Calculated properties

AlAs, C–C defect pair (CAs–CAs); r2SCAN meta-GGA; Eb (C_As^- + C_As^- -> (C_As-C_As)^2-, isolated defects minus complex): -0.61 eV
CuAu-I ordered In0.5Ga0.5As, Te–S defect pair (TeAs–SAs), long-range-ordered alloy; HSE06 hybrid DFT; Eb (Fermi energy at the valence band edge, isolated defects minus complex): -0.24 eV; Eb (Fermi energy at mid-gap, isolated defects minus complex): -0.24 eV; Eb (Fermi energy at the conduction band edge, isolated defects minus complex): -0.24 eV; Eb (neutral pair from neutral constituents, isolated defects minus complex): -0.24 eV
HfZrO4 in Pc, Al on Hf's site next to Ta on Hf's site, an ordered alloy; r2SCAN meta-GGA (remark: some electrons of Al_Hf–Ta_Hf(-5) may be the host's own; Al_Hf–Ta_Hf(-5) may not be converged; some electrons of Ta_Hf(-4) may be the host's own); Eb (Al_Hf^- + Ta_Hf^4- -> (Al_Hf-Ta_Hf)^5-, isolated defects minus complex): -0.18 eV
hafnon (HfSiO4), Y–F defect pair (YHf–FO); r2SCAN meta-GGA (remark: the host may rearrange around F_O–Y_Hf(-2); the host may rearrange around F_O(-1)); Eb (F_O^- + Y_Hf^- -> (F_O-Y_Hf)^2-, isolated defects minus complex): -0.11 eV
Si2N2O in Cmc21, orthorhombic, vacancy–B defect pair (VO–BSi); PBE0; Eb (B_Si^- + v_O^2+ -> (B_Si-v_O)^+, isolated defects minus complex): 4.21 eV; Eb (B_Si^0 + v_O^0 -> (B_Si-v_O)^0, isolated defects minus complex): 2.97 eV; Eb (B_Si^- + v_O^0 -> (B_Si-v_O)^-, isolated defects minus complex): 0.14 eV
ZrSiO4 in I41/amd, La on Zr's site next to La on Zr's site; HSE06 hybrid DFT; Eb (Fermi energy at mid-gap, isolated defects minus complex): -0.26 eV; Eb (Fermi level at the host's own trapped electron's level, isolated defects minus complex): -0.26 eV
CdTe, As–Ag defect pair (AsTe–AgCd); HSE06 hybrid DFT (remark: the host may rearrange around Ag_Cd–As_Te(0); the host may rearrange around As_Te(+1)); Eb (Ag_Cd^- + As_Te^+ -> (Ag_Cd-As_Te)^0, isolated defects minus complex): 0.57 eV
AlN, O–Li defect pair (ON–LiAl); HSE06 hybrid DFT; Eb (Li_Al^0 + O_N^+ -> (Li_Al-O_N)^+, isolated defects minus complex): 0.97 eV; Eb (Li_Al^- + O_N^+ -> (Li_Al-O_N)^0, isolated defects minus complex): 1.54 eV; Eb (Li_Al^2- + O_N^+ -> (Li_Al-O_N)^-, isolated defects minus complex): 2.12 eV